DFT results

| crystal | symmetry | functional | remark | result |
|---|---|---|---|---|
| Pb3S2Br2 | C2/m | MS1 | - | cell volume per atom 34 Å^3/atom |
| In2Y4O | I4/mmm | PBEsol | without LO-TO splitting | highest-frequency Γ mode without LO–TO splitting 428 cm⁻¹ |
| LaIr2O6 | P-31m | r2SCAN | - | high-frequency edge of the phonon DOS 682 cm⁻¹; mean phonon frequency 342 cm⁻¹; Debye temperature θ_D from the average phonon frequency 656 K; maximum phonon gap 0 cm⁻¹; vibrational zero-point energy 63.6 meV/atom; isochoric specific heat capacity (298 K) 0.281 J/g·K |
| CuPt2La | R-3m | r2SCAN | - | formation energy per atom -0.9 eV atom⁻¹ |